Calculated properties

1. Ba4Pd3Ge in No. 25: r2SCAN elastic constant (C11) 50.4 GPa, elastic constant (C12) 22.5 GPa, elastic constant (C13) 19.7 GPa, elastic constant (C22) 50.1 GPa, elastic constant (C23) 29.4 GPa, elastic constant (C33) 32.0 GPa
2. K7Pt4(CN)16·6H2O in P-1: r²SCAN+rVV10 elastic constant (C44) 12.8 GPa, elastic constant (C55) 8.7 GPa, elastic constant (C66) 11.6 GPa, elastic constant (C14) -3.2 GPa, elastic constant (C15) -4.4 GPa, elastic constant (C16) -0.6 GPa
3. Ti2NiPt in No. 59: r2SCAN elastic constant (C44) 90.1 GPa, elastic constant (C55) 11.5 GPa, elastic constant (C66) 105 GPa
4. Rb2SBr6 in Fm-3m: r²SCAN+rVV10 elastic constant (C11) 27.1 GPa, elastic constant (C12) 14.0 GPa, elastic constant (C44) 13.2 GPa
5. Sc(HPO4)(H2PO4)·H2O in No. 14: r2SCAN elastic constant (C46) -0.2 GPa
6. Y2WCrSi2C in No. 8: r2SCAN elastic constant (C46) 9.0 GPa
7. CaMg2PtAl3Ge2 in No. 38: r2SCAN elastic constant (C11) 149 GPa, elastic constant (C12) 52.5 GPa, elastic constant (C13) 62.7 GPa, elastic constant (C22) 162 GPa, elastic constant (C23) 30.2 GPa, elastic constant (C33) 153 GPa
8. Ca2CoHfO6 in P21/c: r²SCAN+U elastic constant (C11) 294 GPa, elastic constant (C12) 138 GPa, elastic constant (C13) 115 GPa, elastic constant (C22) 292 GPa, elastic constant (C23) 115 GPa, elastic constant (C33) 318 GPa
9. Ca2SnGeN4 in No. 31: r2SCAN (remark: elastically unstable) elastic constant (C44) 71.7 GPa, elastic constant (C55) 36.2 GPa, elastic constant (C66) -22.2 GPa
10. RhF3 in Fd-3m: r2SCAN elastic constant (C11) 85.8 GPa, elastic constant (C12) 31.9 GPa, elastic constant (C44) 34.9 GPa
11. BiO2 in No. 15: r2SCAN elastic constant (C46) -14.5 GPa
12. Ta4Mo3Rh in No. 47: r2SCAN elastic constant (C11) 395 GPa, elastic constant (C12) 171 GPa, elastic constant (C13) 170 GPa, elastic constant (C22) 365 GPa, elastic constant (C23) 200 GPa, elastic constant (C33) 365 GPa
13. CuMnFeTe4 in No. 91: r2SCAN elastic constant (C11) 82.1 GPa, elastic constant (C12) 41.5 GPa, elastic constant (C13) 45.1 GPa, elastic constant (C33) 78.4 GPa, elastic constant (C44) 20.4 GPa, elastic constant (C66) 16.2 GPa
14. ScZrGa4 in No. 44: r2SCAN elastic constant (C44) 74.1 GPa, elastic constant (C55) 54.6 GPa, elastic constant (C66) 89.5 GPa
15. V2MoRu in No. 225: r2SCAN elastic constant (C11) 498 GPa, elastic constant (C12) 140 GPa, elastic constant (C44) 95.7 GPa
16. La3FeSn in No. 99: r2SCAN elastic constant (C11) 74.7 GPa, elastic constant (C13) 28.4 GPa, elastic constant (C33) 110 GPa, elastic constant (C66) 36.9 GPa
17. SrFe4O8 in No. 2: r²SCAN+U elastic constant (C24) 0.5 GPa, elastic constant (C25) 1.7 GPa, elastic constant (C26) -4.5 GPa, elastic constant (C34) -3.5 GPa, elastic constant (C35) 1.6 GPa, elastic constant (C36) -1.1 GPa
18. La4BiAs3 in No. 47: r²SCAN+rVV10 elastic constant (C11) 117 GPa, elastic constant (C12) 21.0 GPa, elastic constant (C13) 60.0 GPa, elastic constant (C22) 154 GPa, elastic constant (C23) 20.9 GPa, elastic constant (C33) 118 GPa
19. Ag5SbTe4 in No. 12: r²SCAN+rVV10 elastic constant (C44) 15.5 GPa, elastic constant (C55) 18.8 GPa, elastic constant (C66) 17.2 GPa, elastic constant (C15) -11.2 GPa, elastic constant (C25) -9.9 GPa, elastic constant (C35) -1.2 GPa
20. C8H20Cu4N2O18P4 in No. 2: r²SCAN+rVV10 elastic constant (C24) -29.3 GPa, elastic constant (C25) -1.5 GPa, elastic constant (C26) -5.2 GPa, elastic constant (C34) -15.0 GPa, elastic constant (C35) -1.0 GPa, elastic constant (C36) -2.9 GPa
21. MnTi2Se4 in C2/m: r2SCAN elastic constant (C44) 47.5 GPa, elastic constant (C55) 39.7 GPa, elastic constant (C66) 29.5 GPa, elastic constant (C15) -6.3 GPa, elastic constant (C25) 1.3 GPa, elastic constant (C35) -2.2 GPa
22. Sr2Pt2Ga in No. 71: r2SCAN elastic constant (C44) 23.8 GPa, elastic constant (C55) 25.4 GPa, elastic constant (C66) 43.5 GPa
23. AgZnAl14 in No. 38: r2SCAN elastic constant (C44) 38.8 GPa, elastic constant (C55) 29.7 GPa, elastic constant (C66) 29.5 GPa
24. AgHgPO4 in No. 43: r2SCAN elastic constant (C11) 92.0 GPa, elastic constant (C12) 115 GPa, elastic constant (C13) 56.6 GPa, elastic constant (C22) 238 GPa, elastic constant (C23) 90.3 GPa, elastic constant (C33) 55.0 GPa